## AuAsS [Pca21]
HSE06 with spin-orbit coupling results
CB-edge spin splitting Δc from HSE06: 56 meV
bandgap calculated using HSE06 with SOC: 0.75 eV
HSE06 spin splitting at the valence band maximum: 31 meV
difference between the minimum direct gap and the fundamental gap (HSE06+SOC): 0.30 eV
valley splitting at the valence band maximum (HSE06): 31 meV